HSE gives the random-alloy phase of WSe₀.₇₃₃Te₁.₂₆₇ (P6₃/mmc) a calculated band gap of 1.37 eV.

r²SCAN gives ZnRu₂La₂ (Immm) a lowest optical phonon at the zone centre (negative if imaginary) of 55.80 cm⁻¹.

r²SCAN predicts that In₆Ag₁₂Mg (R-3) has a mean Bader basin volume (Mg) of 6.6 Å³, a mean Bader basin volume (Ag) of 20.5 Å³ and a mean Bader basin volume (In) of 21.3 Å³.

r²SCAN gives Bi₂AlHf₆ (P-62m) a states at Fermi level with spin-orbit coupling of 0.18 per eV per atom.

r²SCAN gives the Al₂YSi₂ (10-12) surface (P-3m1) a surface energy of 0.88 J/m².

r²SCAN gives RuCoMn₂ (Imm2) a states at the Fermi level of 0.44 per eV per atom.

r²SCAN gives Ru₅Sc₂GeSi₂ (P4/mbm) a states at the Fermi level of 0.43 per eV per atom.

r2SCAN+rVV10 gives C10H9NO3 (P-1) an electrons per atom (filled shells, C 2p) of 2.6, a band centre from the valence band top (filled shells, C 2p) of -4.60 eV, an electrons per atom (filled shells, H 1s) of 0.6, a band centre from the valence band top (filled shells, H 1s) of -5.22 eV, an electrons per atom (filled shells, O 2p) of 4.5 and a band centre from the valence band top (filled shells, O 2p) of -3.37 eV.

r2SCAN+rVV10 predicts that HgSO₄·3H₂O (Cc) has a distance to the next valence band of 0.05 eV.

r²SCAN predicts that ZrY₄N₅ (I4/mmm) has a density of 6.11 g/cm³, an energy above competing phases of 25 meV/atom, a cohesive energy of 6.56 eV/atom and a states at Fermi level of 0.14 per eV per atom.

r2SCAN+U shifted to the HSE06 gap gives Nb₄Mn₆MgO₁₈ (P3) a refractive index at 589 nm (across c) of 2.42 and a refractive index at 589 nm (along c) of 2.20.

r²SCAN gives BiGaMg₂O₆ (R3) an elastic constant C33 of 269.4 GPa, an elastic constant C44 of 84.60 GPa, a Poisson's ratio (Hill average) of 0.277, a longitudinal speed of sound in a polycrystal of 6.600 km/s, a transverse speed of sound in a polycrystal of 3.667 km/s and an elastic Debye temperature of 547.7 K.

r2SCAN+rVV10 gives FrBeCl3 (C2/m) an electron mass (along b) of 0.37 m_e, an electron mass (at 2° from a) of 0.38 m_e and an electron mass (at 2° from the normal to the ab plane) of 0.40 m_e.

r²SCAN gives Cu₃NiMg₄ (P4/mmm) a states at the Fermi level per eV per atom of its element (Ni 3d) of 0.56 and a states at the Fermi level per eV per atom of its element (Cu 3d) of 0.058.

In experiments on IrMn3 (phase not stated), the ordered moment is 2.6 μB (for Mn). r²SCAN predicts that IrMn₃ (I4/mmm) (remark: doubtful) has a density of states within about 0.2 eV of the Fermi level of 0.638 states/eV per atom, a spin polarisation near the Fermi level of 26.22 % and a largest spin moment on one atom of 3.006 μB.

r2SCAN+rVV10 gives CaSbAs (Cmcm) a resistivity times mean free path along worst axis of 115 ×10⁻¹⁶ Ω m².